At the r²SCAN level, intermetallic Ti2NiGa2 (#127) shows an average interband contribution to Im(ε) in the 800–2500 nm range of 33.